Calculated properties

r2SCAN gives CsRbCdSn [P21/m] a hole mass mh at 13 degrees from [10−1] of 1.4 m_0, a hole effective mass along b of 2.9 m_0 and a hole mass mh at 18 degrees from [101] of 3.1 m_0. r2SCAN+rVV10 gives C15H20Cl2SiZr [P-1] a mean Zr Bader volume of 12.2 Å³, a mean Si Bader volume of 4.5 Å³, a mean C Bader volume of 11.3 Å³, a mean H Bader volume of 7.0 Å³ and a mean Cl Bader volume of 33.2 Å³.